At the r²SCAN with spin–orbit coupling level, p-type transport in BGaH3NaO10P2 in C2/c (remark: The holes are so heavy that they may hop rather than move in bands, which the calculation assumes) shows a Seebeck coefficient (1e+18 cm⁻³ doping, 600 K) of 844 uV/K, a Seebeck coefficient (1e+19 cm⁻³ doping, 600 K) of 646 uV/K, a Seebeck coefficient (1e+20 cm⁻³ doping, 600 K) of 447 uV/K and a Seebeck coefficient (1e+21 cm⁻³ doping, 600 K) of 250 uV/K.

According to r²SCAN with spin–orbit coupling, electrons in half-Heusler MgCuBi in F-43m (remark: The undoped crystal's own electrons and holes change the coefficient by 10 μV/K or more up to 10²¹ per cm³ at 300 K, up to 10²¹ at 600 K and up to 10²¹ at 900 K, and the second set's often at heavier doping and lower temperature too. Those values hang on the overlap, and on giving electrons and holes the same relaxation time. r2SCAN can close a real gap. HSE06 gives these bands no gap) has a Seebeck coefficient (1e+18 cm⁻³ doping, 600 K) of -7 uV/K, a Seebeck coefficient (1e+19 cm⁻³ doping, 600 K) of -7 uV/K, a Seebeck coefficient (1e+20 cm⁻³ doping, 600 K) of -7 uV/K and a Seebeck coefficient (1e+21 cm⁻³ doping, 600 K) of -12 uV/K.

According to HSE06 with spin–orbit coupling, conduction-band electrons in Ba2O5W in Pnma has a Seebeck coefficient (1e+18 cm⁻³ doping, 600 K) of -714 uV/K, a Seebeck coefficient (1e+19 cm⁻³ doping, 600 K) of -516 uV/K, a Seebeck coefficient (1e+20 cm⁻³ doping, 600 K) of -317 uV/K and a Seebeck coefficient (1e+21 cm⁻³ doping, 600 K) of -113 uV/K.

According to HSE06 with spin–orbit coupling, electrons in LaTa7O19 in P-6c2 has a Seebeck coefficient (1e+18 cm⁻³ doping, 600 K) of -679 uV/K, a Seebeck coefficient (1e+19 cm⁻³ doping, 600 K) of -481 uV/K, a Seebeck coefficient (1e+20 cm⁻³ doping, 600 K) of -285 uV/K and a Seebeck coefficient (1e+21 cm⁻³ doping, 600 K) of -103 uV/K.

According to HSE06 with spin–orbit coupling, electrons in cubic double perovskite Sr2MgTeO6 in Fm-3m has a Seebeck coefficient (1e+18 cm⁻³ doping, 600 K) of -460 uV/K, a Seebeck coefficient (1e+19 cm⁻³ doping, 600 K) of -266 uV/K and a Seebeck coefficient (1e+20 cm⁻³ doping, 600 K) of -102 uV/K.

According to r²SCAN with spin–orbit coupling, electrons in Ba2InNbO6 in Fm-3m has a Seebeck coefficient (1e+18 cm⁻³ doping, 600 K) of -808 uV/K, a Seebeck coefficient (1e+19 cm⁻³ doping, 600 K) of -610 uV/K, a Seebeck coefficient (1e+20 cm⁻³ doping, 600 K) of -412 uV/K and a Seebeck coefficient (1e+21 cm⁻³ doping, 600 K) of -216 uV/K.

According to HSE06 with spin–orbit coupling, conduction-band electrons in FO2P in P2_12_12_1 has a Seebeck coefficient (1e+18 cm⁻³ doping, 600 K) of -513 uV/K, a Seebeck coefficient (1e+19 cm⁻³ doping, 600 K) of -316 uV/K and a Seebeck coefficient (1e+20 cm⁻³ doping, 600 K) of -138 uV/K.

At the r²SCAN with spin–orbit coupling level, p-type transport in CsS4Sb2 in P-1 shows a Seebeck coefficient (1e+18 cm⁻³ doping, 600 K) of 636 uV/K, a Seebeck coefficient (1e+19 cm⁻³ doping, 600 K) of 438 uV/K, a Seebeck coefficient (1e+20 cm⁻³ doping, 600 K) of 245 uV/K and a Seebeck coefficient (1e+21 cm⁻³ doping, 600 K) of 82 uV/K.